DFT results

In₂Ga₂N₃As (space group No. 156) / DFT-LDA / unit cell volume: 125.8 Å³ / number of formula units Z: 1
fluorite-type SiO₂ (space group No. 225) / non-SCC DFTB (tight binding) / unit cell volume: 89.60 Å³ / number of formula units Z: 4 / volume per atom: 7.467 Å³